Within HSE06+SOC, mobile electrons in PbSe2 (lead diselenide) (Pa-3) is found to have a highest power factor over relaxation time (300 K) of 23 ×10¹⁰ W/(m K² s), a highest power factor over relaxation time (600 K) of 35 ×10¹⁰ W/(m K² s) and a highest power factor over relaxation time (900 K) of 42 ×10¹⁰ W/(m K² s).
Mobile electrons in Ca6Te5Se (C2/m) was studied in r²SCAN+SOC, where its highest power factor over relaxation time (300 K) equals 11 ×10¹⁰ W/(m K² s), its highest power factor over relaxation time (600 K) equals 28 ×10¹⁰ W/(m K² s) and its highest power factor over relaxation time (900 K) equals 46 ×10¹⁰ W/(m K² s).
Within r²SCAN+SOC, holes in BiSbTe3 (P2/m) (remark: The undoped crystal's own electrons and holes change the coefficient by 10 μV/K or more up to 10¹⁹ per cm³ at 300 K, up to 10²⁰ at 600 K and up to 10²⁰ at 900 K, and the second set's often at heavier doping and lower temperature too. Those values hang on the gap, and on giving electrons and holes the same relaxation time. r2SCAN usually makes a gap too narrow. HSE06 gives these bands a gap of 0.12 eV) is found to have a highest power factor over relaxation time (300 K) of 21 ×10¹⁰ W/(m K² s) and a highest power factor over relaxation time (600 K) of 36 ×10¹⁰ W/(m K² s).
Within r²SCAN+SOC, holes in KLi2As (Pmmn) is found to have a highest power factor over relaxation time (300 K) of 10 ×10¹⁰ W/(m K² s), a highest power factor over relaxation time (600 K) of 19 ×10¹⁰ W/(m K² s) and a highest power factor over relaxation time (900 K) of 28 ×10¹⁰ W/(m K² s).
Holes in Ba2CaWO6 (barium calcium tungstate) (I4/m) was studied in HSE06+SOC, where its highest power factor over relaxation time (300 K) equals 33 ×10¹⁰ W/(m K² s), its highest power factor over relaxation time (600 K) equals 48 ×10¹⁰ W/(m K² s) and its highest power factor over relaxation time (900 K) equals 53 ×10¹⁰ W/(m K² s).
Within r²SCAN+SOC, holes in KMgH3 (Pm-3m) is found to have a highest power factor over relaxation time (300 K) of 13 ×10¹⁰ W/(m K² s), a highest power factor over relaxation time (600 K) of 38 ×10¹⁰ W/(m K² s) and a highest power factor over relaxation time (900 K) of 68 ×10¹⁰ W/(m K² s).
Within r²SCAN+SOC, electrons in Ba2Se3S (P1) (remark: The undoped crystal's own electrons and holes change the coefficient by 10 μV/K or more up to 10¹⁸ per cm³ at 900 K, and the second set's often at heavier doping and lower temperature too. Those values hang on the gap, and on giving electrons and holes the same relaxation time. r2SCAN usually makes a gap too narrow. HSE06 gives these bands a gap of 1.67 eV) is found to have a highest power factor over relaxation time (300 K) of 52 ×10¹⁰ W/(m K² s), a highest power factor over relaxation time (600 K) of 87 ×10¹⁰ W/(m K² s) and a highest power factor over relaxation time (900 K) of 120 ×10¹⁰ W/(m K² s).
Within HSE06+SOC, holes in β-potassium carbonate (remark: The holes are so heavy that they may hop rather than move in bands, which the calculation assumes) is found to have a highest power factor over relaxation time (300 K) of 14 ×10¹⁰ W/(m K² s), a highest power factor over relaxation time (600 K) of 15 ×10¹⁰ W/(m K² s) and a highest power factor over relaxation time (900 K) of 12 ×10¹⁰ W/(m K² s).
Within HSE06+SOC, mobile electrons in BiInSeS2 (P21/m) is found to have a highest power factor over relaxation time (300 K) of 3.7 ×10¹⁰ W/(m K² s), a highest power factor over relaxation time (600 K) of 10 ×10¹⁰ W/(m K² s) and a highest power factor over relaxation time (900 K) of 15 ×10¹⁰ W/(m K² s).
Mobile electrons in Cu2CdO4 (I41/a) was studied in r²SCAN+SOC (remark: The undoped crystal's own electrons and holes change the coefficient by 10 μV/K or more up to 10¹⁹ per cm³ at 600 K and up to 10²⁰ at 900 K, and the second set's often at heavier doping and lower temperature too. Those values hang on the gap, and on giving electrons and holes the same relaxation time. r2SCAN usually makes a gap too narrow. HSE06 gives these bands a gap of 1.76 eV), where its highest power factor over relaxation time (300 K) equals 8.8 ×10¹⁰ W/(m K² s), its highest power factor over relaxation time (600 K) equals 20 ×10¹⁰ W/(m K² s) and its highest power factor over relaxation time (900 K) equals 28 ×10¹⁰ W/(m K² s).
Electrons in SrZnO2 (P3121) was studied in r²SCAN+SOC, where its highest power factor over relaxation time (300 K) equals 2.5 ×10¹⁰ W/(m K² s), its highest power factor over relaxation time (600 K) equals 7.1 ×10¹⁰ W/(m K² s) and its highest power factor over relaxation time (900 K) equals 13 ×10¹⁰ W/(m K² s).
Within r²SCAN+SOC, electrons in Sr3WO6 (P21/c) is found to have a highest power factor over relaxation time (with a coefficient of at least 100 microvolt per K, 300 K) of 8.7 ×10¹⁰ W/(m K² s).
Electrons in A-type Y2O3 (P-3m1) was studied in r²SCAN+SOC, where its highest power factor over relaxation time (300 K) equals 7.3 ×10¹⁰ W/(m K² s), its highest power factor over relaxation time (600 K) equals 22 ×10¹⁰ W/(m K² s) and its highest power factor over relaxation time (900 K) equals 47 ×10¹⁰ W/(m K² s).
Holes in MgHgSe2 (Cm) was studied in r²SCAN+SOC (remark: The undoped crystal's own electrons and holes change the coefficient by 10 μV/K or more up to 10¹⁸ per cm³ at 900 K, and the second set's often at heavier doping and lower temperature too. Those values hang on the gap, and on giving electrons and holes the same relaxation time. r2SCAN usually makes a gap too narrow. HSE06 gives these bands a gap of 1.43 eV), where its highest power factor over relaxation time (with a coefficient of at least 100 microvolt per K, 300 K) equals 7.3 ×10¹⁰ W/(m K² s).
Within r²SCAN+SOC, mobile electrons in CaSnSeS (Pmm2) (remark: The undoped crystal's own electrons and holes change the coefficient by 10 μV/K or more up to 10¹⁸ per cm³ at 300 K, up to 10¹⁹ at 600 K and up to 10¹⁹ at 900 K, and the second set's often at heavier doping and lower temperature too. Those values, of which some even have their sign reversed, hang on the gap, and on giving electrons and holes the same relaxation time. r2SCAN usually makes a gap too narrow. HSE06 gives these bands a gap of 0.13 eV) is found to have a highest power factor over relaxation time (300 K) of 4.8 ×10¹⁰ W/(m K² s), a highest power factor over relaxation time (600 K) of 21 ×10¹⁰ W/(m K² s) and a highest power factor over relaxation time (900 K) of 48 ×10¹⁰ W/(m K² s).
Mobile electrons in SrPS4 (P-1) was studied in r²SCAN+SOC, where its highest power factor over relaxation time (300 K) equals 13 ×10¹⁰ W/(m K² s), its highest power factor over relaxation time (600 K) equals 18 ×10¹⁰ W/(m K² s) and its highest power factor over relaxation time (900 K) equals 18 ×10¹⁰ W/(m K² s).